First-principles data

r²SCAN shifted to the HSE06 gap run on In3O2F5 (space group Pnma) finished: direct absorption onset at α = 1 μm⁻¹ = 3.51 eV, computed energy difference ΔE (absorption onset minus band gap) = 0.41 eV, direct absorption onset at α = 10 μm⁻¹ = 4.89 eV, direct contribution to the absorption coefficient at 589 nm = 0.00 per μm, photovoltaic efficiency limit of a 0.5 μm film from direct optical transitions = 1.1 %
r2SCAN meta-GGA run on yttrium rhenium boride (YReB₄) (space group Pbam, No. 55) finished: intraband plasma frequency = 2.40 eV, rms Fermi velocity ⟨v_F²⟩^(1/2) = 2.97 ×10⁵ m/s, product of resistivity and mean free path = 27.9 ×10⁻¹⁶ Ω m², ωp,min = 1.80 eV, maximum Drude plasma frequency = 2.80 eV, ρ0λ along the best axis = 21.0 ×10⁻¹⁶ Ω m²
HSE06+SOC run on HfRh3B (space group Pm-3m), electrons finished: Seebeck coefficient at room temperature and a carrier concentration of 1e+19 cm⁻³ = -148 μV/K, Seebeck coefficient at room temperature and a carrier concentration of 1e+20 cm⁻³ = -51 μV/K
r2SCAN meta-GGA run on scandium niobium nitride (ScNbN₂) (space group R-3m, No. 166) finished: E_rel (chalcopyrite) = 365 meV per atom
r²SCAN+rVV10 run on KNaSn2Cl6 (space group R3) finished: minimum optical phonon frequency at q = 0 = 48 cm-1, frequency of the highest optical mode at the Γ point (LO–TO splitting included) = 266 cm-1, mean wavenumber of the polar vibrational modes = 94 cm-1
r²SCAN+rVV10 run on C₈H₁₂Li₂N₂O₁₃ (space group P2₁/m, No. 11), (10-1) facet, LiO₂ termination above H₆O₂ finished: average surface stress (fxx + fyy)/2 (positive in tension) = 0.2 N/m
PBEsol+DMFT run on sodium rhodium telluride (NaRhTe₂) (space group R3m, No. 160) finished: maximum PM-phase persistent d-shell moment = 0.038 μ_B, max. d-shell μ_inst = 1.112 μ_B
r²SCAN+rVV10 shifted to the HSE06 gap run on BaZnSiS₄ (space group Fdd2, No. 43) finished: n∞ = 2.15, ε_inf = 4.61, real part of the complex refractive index at 589 nm = 2.21, optical birefringence (λ → ∞) = 0.082, Δn(589 nm) = 0.095, Abbe value = 24
r2SCAN meta-GGA run on Ba-In compound Ba₃In₅ (space group Cmcm, No. 63) finished: first-neighbor distance r(In–In) = 3.04 Å, minimum Ba–In interatomic distance = 3.55 Å
r²SCAN+rVV10 run on tetragonal AgInS₂(110)/tetragonal AgAlSe₂(110), lattice match 2 (remark: not checked against measurements) finished: ΔEv (AgInS₂ relative to AgAlSe₂) = 0.00 eV, ΔEc (AgInS₂ relative to AgAlSe₂) = -0.99 eV
r²SCAN+U run on manganese tantalum oxide (MnTaO₄) (space group C2/m, No. 12) finished: formation energy relative to the convex hull = 23 meV per atom, ρ_calc = 6.48 g cm⁻³, energy of formation including the spin-orbit interaction = -2.688 eV per atom
HSE06 hybrid DFT run on KNa2Sn2Br7 (space group Imm2) finished: computed band gap = 1.52 eV
r2SCAN meta-GGA run on KSbO2 (space group C2/c) finished: volume per atom = 18.8 Å^3/atom
r2SCAN meta-GGA run on ZrCuGeSi (space group P4/nmm) finished: ρ_calc = 6.627 g cm⁻³, mean nearest-neighbour (NN) spacing = 2.554 Å, a-axis lattice constant = 3.744 Å, c = 9.132 Å, average distance from the Zr site to its 12 nearest neighbors = 2.899 Å
r2SCAN meta-GGA run on Y2Ti2Co15 (space group R-3m) finished: 4d-projected electron count per Y site in the occupied bands = 2.4, centroid of the occupied Y 4d PDOS (EF = 0) = -2.66 eV, 3d-projected electron count per Ti site in the occupied bands = 3.0, centroid of the occupied Ti 3d PDOS (EF = 0) = -2.43 eV, 3d-projected electron count per Co site in the occupied bands = 7.8, centroid of the occupied Co 3d PDOS (EF = 0) = -2.72 eV
r²SCAN+rVV10 run on FePdTe4 (space group P2/m) finished: volume dependence of the magnetic moment, ∂ln m/∂ln V = 0.74, K = 46.8 GPa
r2SCAN meta-GGA run on calcium iron boride (Ca₂Fe₅B₄) (space group Fmmm, No. 69) finished: ρ_calc = 5.04 g cm⁻³
r2SCAN meta-GGA run on Nb-Au-Zn compound Nb₂AuZn (space group P2₁/m, No. 11) finished: niobium 4d density of states at the Fermi energy per eV per niobium atom = 1.24, gold 5d density of states at the Fermi energy per eV per gold atom = 0.19, zinc 3d density of states at the Fermi energy per eV per zinc atom = 0.032
r2SCAN meta-GGA run on AgHfPO₅ (space group C2/c, No. 15) finished: lowest zone-centre optic mode frequency (negative when imaginary) = 36.33 cm-1, direction-averaged optical dielectric constant = 3.536, directionally averaged long-wavelength refractive index = 1.881
r²SCAN+rVV10 with HSE06 band edges run on Au(111) on SiO2(0001) (quartz structure) finished: n-type Schottky barrier height = 3.08 eV [experimental value: Au on SiO2 (amorphous): Schottky barrier for electrons = 4.1 eV (film, SiO2 electron affinity taken as 0.9 eV, C-V)]
r²SCAN+rVV10 run on orthorhombic Si₂CN₄(100)/cubic C(110) finished: minimum interfacial distance = 1.38 Å
r²SCAN shifted to the HSE06 gap run on Ru₂Sb₃P (space group Pm, No. 6) finished: n∞ = 4.51, ε_inf = 20.3, real part of the complex refractive index at 589 nm = 4.78, optical birefringence (λ → ∞) = 0.679, Δn(589 nm) = 0.591, direct absorption onset at α = 1 μm⁻¹ = 1.00 eV
r2SCAN meta-GGA run on cesium thallium indium oxide (Cs₂TlInO₄) (space group I-4, No. 82) finished: computed band gap = 1.62 eV
r2SCAN meta-GGA run on HfMoAl6 (space group P4/mmm) finished: ρλ figure of merit along the worst transport axis = 36.5 ×10⁻¹⁶ Ω m²
LC-ωPBE+SOC run on chalcopyrite magnesium germanium phosphide, [100]–[001] shear strain: +2.25% finished: computed direct gap Eg,dir = 6.279 eV, E_strained − E_unstrained = 1.962 meV per atom, σ_shear = 1.319 GPa [experimental value: unstrained MgGeP2 (sphalerite, F-43m): band gap = 2.0 eV]
r2SCAN meta-GGA run on TiSi₂N₄ (space group P6₃/mmc, No. 194) finished: computed band gap = 1.70 eV
r2SCAN meta-GGA run on MnSn₂ (manganese distannide) (space group Fddd, No. 70) finished: DOS(EF) = 0.47 per eV per atom
r2SCAN meta-GGA run on Sc-Co-Ni compound ScCo₂Ni₄ (space group I4/mmm, No. 139) finished: λ_dip (reflectance) = 510 nm, R at the reflectance dip = 59 %
PBEsol+DMFT at 600 K with a fixed double counting run on iron vanadium sulfide (FeV₂S₄) (space group C2/m, No. 12) finished: proportion of states on the magnetic ions at the poorer edge of the DMFT band gap, defined as 0 if the gap is absent or set by a broad band = 0.00 %
r²SCAN shifted to the HSE06 gap+SOC run on YbBr₂ (ytterbium(II) bromide) (space group Pbca, No. 61) finished: direct absorption onset at α = 1 μm⁻¹ = 3.05 eV, computed energy difference ΔE (absorption onset minus band gap) = 0.28 eV, direct absorption onset at α = 10 μm⁻¹ = 3.29 eV, direct contribution to the absorption coefficient at 589 nm = 0.00 per μm, photovoltaic efficiency limit of a 0.5 μm film from direct optical transitions = 4.4 %
r2SCAN meta-GGA run on Ga₂TaSbO₈ (space group Cmmm, No. 65) finished: electron Fröhlich parameter αe = 2.40, electron-polaron binding energy Eb = 167 meV, electron effective mass including polaronic renormalisation = 1.1 mₑ, hole Fröhlich coupling constant = 3.46, h⁺ polaron binding energy = 249 meV, effective mass of the hole polaron = 3.5 mₑ
r²SCAN+rVV10 run on Bi2MnHfS6 (space group C2/m) finished: maximum local moment m_max = 4.33 μ_B, saturation magnetic polarisation Js = 0.00 T, energy change from FM to the most stable non-FM ordering = -12 meV per magnetic atom